[r²SCAN] Zr3ScN (Pm-3m): average atomic basin volume of scandium from Bader analysis = 13.6 Å3, average atomic basin volume of zirconium from Bader analysis = 22.7 Å3, average atomic basin volume of nitrogen from Bader analysis = 13.7 Å3
[r2SCAN+rVV10] C24H34Cl2N4NiO4P2S4 (P-1): average atomic basin volume of nitrogen from Bader analysis = 13.8 Å3, average atomic basin volume of hydrogen from Bader analysis = 6.6 Å3, average atomic basin volume of nickel from Bader analysis = 13.1 Å3, average atomic basin volume of carbon from Bader analysis = 9.7 Å3, average atomic basin volume of phosphorus from Bader analysis = 4.7 Å3, average atomic basin volume of oxygen from Bader analysis = 14.0 Å3
[r²SCAN] Ga8Ir3Lu3 (Immm): average atomic basin volume of lutetium from Bader analysis = 14.8 Å3, average atomic basin volume of iridium from Bader analysis = 21.4 Å3, average atomic basin volume of gallium from Bader analysis = 16.9 Å3
[r²SCAN] Bi2Ag9Ca (R-3m): average atomic basin volume of calcium from Bader analysis = 15.4 Å3, average atomic basin volume of silver from Bader analysis = 20.0 Å3, average atomic basin volume of bismuth from Bader analysis = 29.1 Å3